## Rh₃Tl₄Pb₂ (I4/mcm, tetragonal)
r²SCAN results
total magnetic moment: 0.00 μB/formula unit

## ThRuZn (Pnma, orthorhombic)
GGA-PBEsol results
total magnetic moment: 0.00 μB/formula unit

## Sc₃Hf₁₁C₁₃ (R3m, rhombohedral)
r²SCAN results
remark: the magnetic order is undecided
total magnetic moment: 0.75 μB/formula unit

## BiAsTeSe₂ (R3m, rhombohedral)
r2SCAN+rVV10 results
total magnetic moment: 0.00 μB/formula unit

## Ba₂Pd (P6₃/mmc, hexagonal)
r²SCAN results
total magnetic moment: 0.00 μB/formula unit

## Ni2GeO4 (Fd-3m)
SCAN results
remark: other calculations of this phase find no net moment
total magnetic moment: 4.00 μB/formula unit

## H₂OF₃ (P2, monoclinic)
r2SCAN+rVV10 results
total magnetic moment: 0.00 μB/formula unit

## simple cubic barium bismuthate
r2SCAN+rVV10 results
total magnetic moment: 0.00 μB/formula unit